First-principles data

(NH4)2Fe(SO4)2·6H2O in P21/c; r2SCAN+U+rVV10; splitting between the top valence band and the next same-spin band: 0.00 eV; energy separation between the spin-up and spin-down valence-band maxima: 1.40 eV